RbV2P3O12 (No. 5) by r2SCAN+U => electric field gradient (EFG) V_zz at rubidium nuclei -8.24 ×10²¹ V/m², Rb-site field-gradient asymmetry parameter 0.06, absolute value of eQV_zz/h at the rubidium nucleus 26.6 MHz, highest-frequency Rb NQR line 13.3 MHz
Co(CH4N2S)2(SCN)2 (No. 2) by r2SCAN+rVV10 => electric field gradient (EFG) V_zz at cobalt nuclei 11.5 ×10²¹ V/m², Co-site field-gradient asymmetry parameter 0.66, absolute value of eQV_zz/h at the cobalt nucleus 117 MHz, highest-frequency Co NQR line 23.8 MHz
Al3VSc2 (No. 166) by r2SCAN => electric field gradient (EFG) V_zz at scandium nuclei 3.01 ×10²¹ V/m², Sc-site field-gradient asymmetry parameter 0.00, absolute value of eQV_zz/h at the scandium nucleus 16.0 MHz, highest-frequency Sc NQR line 3.43 MHz, electric field gradient (EFG) V_zz at vanadium nuclei 0.59 ×10²¹ V/m², V-site field-gradient asymmetry parameter 0.00
warwickite-type CoFeO4B by r2SCAN+U => electric field gradient (EFG) V_zz at cobalt nuclei 9.76 ×10²¹ V/m², Co-site field-gradient asymmetry parameter 0.24, absolute value of eQV_zz/h at the cobalt nucleus 99.1 MHz, highest-frequency Co NQR line 21.1 MHz, electric field gradient (EFG) V_zz at iron nuclei 4.76 ×10²¹ V/m², Fe-site field-gradient asymmetry parameter 0.35